Computed values

When monoclinic Ga2S3 (Cc) is calculated with DFT (r2SCAN), the total magnetic moment per formula unit is 0.00 μB.
When Na3CoO2 (P42/mnm) is calculated with DFT-LDA (remark: other calculations of this phase find no net moment), the net magnetic moment is 2.00 μB/formula unit.
We ran DFT (r2SCAN) on Ca2Hg2ZrTi3O12 (P21/c) and found that its total spin moment is 0.00 μB per formula unit.
We ran DFT (r2SCAN) on YPd6Ga4 (P-6m2) and found that its total spin moment per formula unit is 0.00 μB.
We ran DFT (PBE) on Rb3MnO4 (I-42m) and found that its net magnetic moment is 0.00 μB/formula unit.
We ran OFR2 on vanadium(III) oxyfluoride (P41212) and found that its magnetic moment is 2.00 μB per formula unit.
When Li3Sn (Fm-3m) is calculated with DFT (PBEsol), the net magnetic moment is 0.00 μB per formula unit.
We ran SCAN on Fe6NiPtN2 (Fm-3m) (remark: another spin order may be lower) and found that its total spin moment is 17.56 μB per formula unit.